Calculated properties

HgCd4Se5 in R3m by r2SCAN+rVV10 -> r2SCAN Boltzmann-transport lattice thermal conductivity κl along the best-conducting direction at 300 K 1.52 W/(m·K)
NaAgPbF6 in P4_2nm by r2SCAN meta-GGA -> splitting of the top two valence bands 0.00 eV
MgAl2S4 in Pnma, Sc on Mg's site by r2SCAN with HSE06 band edges (remark: further charges may be stable) -> no. of unpaired e⁻ (charge +1) 0.00, no. of unpaired e⁻ (charge 0) 1
La4CuAg2Ga in R-3m by SevenNet-l3i5 (machine-learned potential) -> E_f -0.3 eV per atom
Zr10IrSb5 in I422 by r2SCAN meta-GGA -> plasma frequency ωp 2.01 eV, root-mean-square Fermi velocity 2.16 ×10⁵ m/s, product of resistivity and mean free path 30.2 ×10⁻¹⁶ Ω m², plasma frequency along the direction where it is lowest 1.31 eV, plasma frequency along the direction where it is highest 2.95 eV, ρ × λ (best axis) 15.6 ×10⁻¹⁶ Ω m²
Cs2KFeF6 double perovskite by r2SCAN+U -> NN Fe–F separation 1.95 Å, NN K–F separation 2.57 Å, NN Cs–F separation 3.21 Å
AlSb3Nb4O16 in P1 by r2SCAN meta-GGA -> E_f -2.4 eV per atom
Ba2NiN2 in I4/mmm by r2SCAN shifted to the HSE06 gap -> computed absorption onset relative to the band gap 0.18 eV, direct optical absorption onset E_onset at 10 μm⁻¹ 2.37 eV, direct absorption coefficient at 589 nm 1.3 per μm, theoretical maximum power conversion efficiency of a 0.5 μm thick solar cell from direct absorption 20.6 %
Mn2BrF3 in P-3m1 by r2SCAN+U+rVV10 -> NN Mn–F separation 2.13 Å, NN Mn–Br separation 2.66 Å
V5W2Cr in I4/mmm by r2SCAN meta-GGA -> magnitude of the spin contribution to the chromium magnetic moment in the presence of SOC 1.41 Bohr magnetons
CsGdMnSe3 in Cmcm, at 600 K by r2SCAN+rVV10 -> lattice thermal conductivity along the a axis 1.1 W/(m·K), b-direction phonon thermal conductivity kph 0.34 W/(m·K), lattice part of the thermal conductivity along c 0.71 W/(m·K)
Al0.875Ga0.125P0.75Sb0.25/Ge on GaAs(110) by HSE06 + SOC (remark: this method failed a lab check: barrier for electrons) -> barrier height for electrons going from Al0.875Ga0.125P0.75Sb0.25 to Ge 0.138 eV
CaLaY2Sb4 in P2/m by r2SCAN+rVV10 -> Ca 3d projected DOS at the Fermi level (states/eV per Ca atom) 0.24, La 5d projected DOS at the Fermi level (states/eV per La atom) 0.24, La 4f projected DOS at the Fermi level (states/eV per La atom) 0.070, Y 4d projected DOS at the Fermi level (states/eV per Y atom) 0.17, Sb 5s projected DOS at the Fermi level (states/eV per Sb atom) 0.003, Sb 5p projected DOS at the Fermi level (states/eV per Sb atom) 0.56
Al6GaP4As3 in R3m, -0.8% biaxial strain in the (0001) plane by SCAN+rVV10 -> computed VBM–CBM gap 1.2 eV
TiNbSnC in P6_3mc by r2SCAN meta-GGA -> density of electronic states g(E) within roughly 0.2 eV on either side of the Fermi level 0.539 states/eV per atom
NaZn2(SO3)2(OH)·H2O in P-1 by r2SCAN+rVV10 -> modulus of rigidity (G) 23.8 GPa, elastic modulus (E) 62.1 GPa, Poisson ratio 0.31, density ρ 3.34 g/cm3, bulk modulus −V(∂P/∂V) 47.6 GPa, universal anisotropic index 1.2